DFT results

| Compound | Theory | Remark | Result |
|---|---|---|---|
| F-43m GaAs(100) on I-4 Hg2GeSe4(001) | r2SCAN+rVV10 | - | separation work 1.03 J m-2; shortest interfacial contact distance 2.51 Å; interfacial dipole shift 0.63 eV |
| Ba<sub>2</sub>SnO<sub>4</sub>(001) (I4/mmm)/GaAs(100) (F-43m) stack | r2SCAN+rVV10 | - | separation work 1.01 J m-2; shortest interfacial contact distance 1.94 Å; interfacial dipole shift -3.25 eV |
| TaSb<sub>2</sub>(001) (C2/m)/HfO<sub>2</sub>(11-1) (P2<sub>1</sub>/c) stack | r2SCAN+rVV10 | this method failed a lab check: work of separation | separation work 1.53 J m-2 |
| C2/m Ca3V2O8(100) on Cmc21 Mg2PN3(100) | r2SCAN+rVV10 | - | separation work 1.27 J m-2; shortest interfacial contact distance 1.96 Å; interfacial dipole shift 1.18 eV |
| BaZnOS(010) (Cmcm)/KMgF<sub>3</sub>(100) (Pm-3m) stack | r2SCAN+rVV10 | - | separation work 0.434 J m-2; shortest interfacial contact distance 2.64 Å; interfacial dipole shift 0.473 eV |
| La<sub>4</sub>Ti<sub>3</sub>O<sub>12</sub>(10-14) (R-3)/BaTiO<sub>3</sub>(100) (Amm2) stack | r2SCAN+rVV10 | - | separation work 1.67 J m-2; shortest interfacial contact distance 1.84 Å; interfacial dipole shift -0.777 eV |
| R-3m SrSn2As2(0001) on P63mc Ru7B3(0001) | r2SCAN+rVV10 | - | separation work 3.01 J m-2; shortest interfacial contact distance 2.52 Å; work function of the film minus that of the substrate -0.857 eV |
| AlInAs<sub>2</sub>(001) (P-4m2) [zincblende (100)]/GaTe(20-1) (C2/m) stack | r2SCAN+rVV10 | - | separation work 0.218 J m-2; shortest interfacial contact distance 3.34 Å; interfacial dipole shift 0.379 eV |
| Pnnm RuP2(001) on 4H SiC(10-10) | r2SCAN+rVV10 | - | separation work 3.27 J m-2; shortest interfacial contact distance 1.82 Å; interfacial dipole shift 0.0698 eV |
| RbO(001) (Immm)/GeTe(110) (Fm-3m) stack | r2SCAN+rVV10 | - | separation work 0.44 J m-2; shortest interfacial contact distance 3.79 Å; interfacial dipole shift -2.85 eV |
| CoAl(110) coating on C-ended WC(0001) | r2SCAN+rVV10 | - | ideal work of separation (W<sub>sep</sub>) 5.83 J m-2; work of adhesion W<sub>ad</sub> (at most 2γ_metal) 5.35 J m-2; Young's contact angle 0 °; equilibrium interfacial distance d<sub>0</sub> 1.35 Å |
| NiAs(10-10) (P6<sub>3</sub>/mmc)/InNbO<sub>4</sub>(010) (P2/c) stack | r2SCAN+rVV10 | this method failed a lab check: work of separation | separation work 0.57 J m-2 |
| Na<sub>2</sub>S(111) (Fm-3m)/BN(0001) (P6<sub>3</sub>/mmc) stack | r2SCAN+rVV10 | - | separation work 0.254 J m-2; shortest interfacial contact distance 2.91 Å; interfacial dipole shift -0.0873 eV |
| BaAgSb(0001) (P6<sub>3</sub>/mmc)/Bi<sub>2</sub>Te<sub>2</sub>Se(0001) (R-3m) stack | r2SCAN+rVV10 | - | separation work 0.463 J m-2; shortest interfacial contact distance 3.31 Å; interfacial dipole shift -2.34 eV |
| CaAg(111) (Cmcm)/Fe(110) (Im-3m) stack | r2SCAN+rVV10 | - | separation work 2.51 J m-2; shortest interfacial contact distance 2.62 Å; work function of the film minus that of the substrate -1.81 eV |
| InP(110) (F-43m)/CdS(110) (F-43m) stack | r2SCAN+rVV10 | - | separation work 1.40 J m-2; shortest interfacial contact distance 2.52 Å; potential step due to the interface dipole -0.20 eV |